First-principles data

Crystal & Symmetry & Functional & Result \\
\hline
Ca$_{3}$AgZn & P2$_{1}$/m, No. 11 & revTPSS & cell volume (10 atoms) 286.1 Å³ \\
Mo$_{7}$Co$_{6}$ & R$\bar{3}$m, No. 166 & DFT-HSE06 & cell volume (hexagonal axes, Z = 3) 494.8 Å³ \\